YZr5O12 in P1 by r²SCAN => K_0 197 GPa
LaAgPb in P63mc by r²SCAN => K_0 63 GPa